formula  symmetry  case  functional  remark  result
C3 Sc4  I-43d, #220  electron carriers  HSE06 + SOC  -  maximum PF/τ at 300 K 9.4 ×10¹⁰ W/(m K² s); maximum PF/τ at 600 K 34 ×10¹⁰ W/(m K² s); maximum PF/τ at 900 K 60 ×10¹⁰ W/(m K² s)
CuBr(110)/CdSiAs2(101) junction, fit 2  -  -  r²SCAN+rVV10 with HSE06 band edges  -  valence band offset (CuBr relative to CdSiAs2) -0.272 eV; conduction band offset (CuBr relative to CdSiAs2) 0.461 eV
C8H7Br3N2O3  P-1, #2  -  r²SCAN+rVV10  -  first-neighbor distance r(H–O) 0.97 Å; first-neighbor distance r(H–N) 1.01 Å; first-neighbor distance r(C–H) 1.09 Å; first-neighbor distance r(C–O) 1.21 Å; first-neighbor distance r(C–N) 1.35 Å; nearest-neighbour C–C distance 1.38 Å
As2 La4 Sn1  I-42d, #122  -  r²SCAN+rVV10  -  main component Vzz of the EFG tensor at As 7.41 ×10²¹ V/m²; (Vxx − Vyy)/Vzz at the As site 0.12; magnitude of e²qQ/h at the As site 55.7 MHz; highest pure quadrupole resonance frequency of arsenic 27.9 MHz
Cu11 Mn13 O32  C2/m, #12  -  r²SCAN+U  -  calculated bandgap energy 0.00 eV
As2 Cu2 K1 Na3  Pm, #6  -  DFT (r2SCAN)  -  hole effective mass along [010] 0.38 m_0; mh* (⊥ ab plane) 1.6 m_0; a-axis hole mass mh,a 3.9 m_0
Ca3 Cu2 Mn2 P4  P-3m1, #164  -  DFT (r2SCAN)  -  logarithmic derivative of the magnetic moment with respect to volume 0.40; bulk modulus B 72.6 GPa
dysprosium sesquioxide(1 0 0) surface  Pbcn, #60  -  DFT (r2SCAN)  4f levels left out  valence band maximum below the vacuum level 4.67 eV
tin(II) phenylphosphonate  Cc, #9  free holes  HSE06 + SOC  The holes are so heavy that they may hop rather than move in bands, which the calculation assumes  absolute Seebeck coefficient S(T = 600 K) at doping level N = 1e+18 cm⁻³ 782 μV K⁻¹; absolute Seebeck coefficient S(T = 600 K) at doping level N = 1e+19 cm⁻³ 584 μV K⁻¹; absolute Seebeck coefficient S(T = 600 K) at doping level N = 1e+20 cm⁻³ 386 μV K⁻¹; absolute Seebeck coefficient S(T = 600 K) at doping level N = 1e+21 cm⁻³ 188 μV K⁻¹
Al2O3  -  La migration by the vacancy mechanism, corundum, on Al's site, paired with a vacancy of Al, charge -3  RPA+ on HSE06's orbitals  The lowest form has the vacancy as far from the guest as the definition allows, so they may repel, and be kept together only by the definition; this method missed its lab check  E_mig for diffusion in three dimensions 2.83 eV
Mn2CrSe6  C2/m  -  r²SCAN+rVV10  -  vibrational contribution to the free energy at 50 K 30 meV per atom; vibrational contribution to the free energy at 100 K 26 meV per atom; vibrational contribution to the free energy at 200 K 7 meV per atom; vibrational contribution to the free energy at 298 K -23 meV per atom; vibrational contribution to the free energy at 600 K -158 meV per atom; vibrational contribution to the free energy at 1000 K -397 meV per atom
Cd2 S1 Se3 Sn1  Cm, #8  -  PET-MAD-S 1.6 (machine-learned potential)  -  volume per atom 29.1 Å^3/atom
I1 S1 Y1  Pmmn, #59  -  r²SCAN+rVV10  -  formation enthalpy -2.08 eV/atom
Cu1 In1 Sn1  Ima2, #46  -  DFT (PBEsol)  -  DOS near EF (about ±0.2 eV) 0.372 states/eV per atom
Au2 I1 Sb1  P3, #143  -  r²SCAN+rVV10  -  formation enthalpy -0.06 eV/atom
ScAgAuGa  F-43m  -  DFT (r2SCAN)  -  interband ε2 at 0.5 eV 6.0; interband ε2 at 0.75 eV 19; interband ε2 at 1 eV 17; interband ε2 at 1.25 eV 42; interband ε2 at 1.5 eV 44; interband ε2 at 2 eV 17
Ba2 O10 Ta2 Te1  Pbca, #61  at 300 kelvin  DFT (r2SCAN)  -  wavenumber below which modes carry 50% of the heat in a polycrystal with 100 nm grains 50 cm^-1; wavenumber below which modes carry 90% of the heat in a polycrystal with 100 nm grains 228 cm^-1
As1 C2 Sb1 V4  P-6m2, #187  -  DFT (r2SCAN)  -  unscreened plasma frequency 3.12 eV; Fermi-surface rms average of vF 3.43 ×10⁵ m/s; figure of merit ρ0λ 18.3 ×10⁻¹⁶ Ω m²; ħω_p,min 2.08 eV; max. plasma freq. 3.53 eV; figure of merit ρλ along the optimal transport axis 14.4 ×10⁻¹⁶ Ω m²
Y10In3Bi3  P-62m  -  DFT (r2SCAN)  -  number of electrons outside the atoms per formula unit 0.03
Br2 I2 Pa1  Cmmm, #65  -  r²SCAN+rVV10  -  first-neighbor distance r(Pa–Br) 2.69 Å; first-neighbor distance r(Pa–I) 3.09 Å
Ge2 Ni4 Zr1  P4_2/mnm, #136  -  DFT (r2SCAN)  -  interband ε2 at 0.5 eV 112; interband ε2 at 0.75 eV 60; interband ε2 at 1 eV 33; interband ε2 at 1.25 eV 37; interband ε2 at 1.5 eV 27; interband ε2 at 2 eV 15
Rb4TeS  P4/mmm  -  hybrid DFT (HSE06)  -  calculated direct band gap 2.70 eV; calculated Eg (with SOC) 2.52 eV; calculated min. direct gap (incl. SOC) 2.52 eV
Pb5 S3 Se3 Sn1  Pm, #6  -  PBEsol0  -  calculated max. energy gap near EF 1.065 eV; calculated energy of the lowest unoccupied state relative to the highest occupied state 1.065 eV
Nb6Mo5Pt  Immm  -  DFT (r2SCAN)  -  real dielectric function ε1(633 nm) -11; imaginary part of the dielectric function at 633 nm 33
Ge1 Te3 Y1  P2_1/m, #11  -  DFT (r2SCAN)  -  volumetric mass density 5.45 g/cm3; decomposition energy ΔEd (compound minus competing phases) 120 meV per atom; cohesive energy of the solid 3.72 eV/atom; electronic density of states at the Fermi level N(EF) 0.43 per eV per atom
Mo4 Pt1 Rh1  F-43m, #216  using the Cr4RhPt cell parameters  DFT (r2SCAN)  -  DOS near EF (about ±0.2 eV) 0.620 states/eV per atom
beta-WB  Cmcm  +1.6% uniaxial strain along [010]  AM05  -  DOS near EF (about ±0.2 eV) 0.413 states/eV per atom; average electron speed at the Fermi level 6.537 10⁵ m/s
Sc1 Se3 Sm1  Cmcm, #63  -  r²SCAN shifted to the HSE06 gap  -  refractive index along the a axis at 589 nm 3.35; n (E ∥ b, λ = 589 nm) 3.35; index of refraction along c at a wavelength of 589 nm 3.27
AcSiBO5  P3121  -  hybrid DFT (HSE06)  -  calculated direct band gap 6.96 eV; calculated Eg (with SOC) 6.95 eV; calculated min. direct gap (incl. SOC) 6.95 eV
Os4FeGa5  P4/mmm  -  DFT (PBEsol)  -  volume per atom 13.3 Å^3/atom
Ti6AlSb  Amm2  -  DFT (r2SCAN)  -  main component Vzz of the EFG tensor at Al -0.62 ×10²¹ V/m²; (Vxx − Vyy)/Vzz at the Al site 0.44; magnitude of e²qQ/h at the Al site 2.20 MHz; highest pure quadrupole resonance frequency of aluminum 0.637 MHz; main component Vzz of the EFG tensor at Sb 3.32 ×10²¹ V/m²; (Vxx − Vyy)/Vzz at the Sb site 0.72
amorphous Sb35Ge7Te58  -  -  r²SCAN+rVV10  a learned potential made the glass; this method failed its lab check; its conductivities tend to be low  kAF (T = 300 K) 0.159 W/(m·K); heat diffusivity at 300 K 0.137 mm²/s